Calculated properties

We ran r2SCAN on Sn3ZnPt2Ca2 (Cm) and found that its width of hyperbolic range is 0.00 eV and its mean interband ε2 from 800 to 2500 nm is 28.